{"compound": "lanthanum iron gallium oxide La4FeGa3O12", "space_group": "P-1", "method": "r²SCAN+U", "elastic constant C45 [GPa]": -1.6, "elastic constant C46 [GPa]": -4.5, "elastic constant C56 [GPa]": -4.4}
{"compound": "Ca2Zn intermetallic", "space_group": "C2/m", "method": "r²SCAN", "elastic constant C44 [GPa]": 12.9, "elastic constant C55 [GPa]": 12.7, "elastic constant C66 [GPa]": 19.1, "elastic constant C15 [GPa]": -0.3, "elastic constant C25 [GPa]": 1.6, "elastic constant C35 [GPa]": 5.9}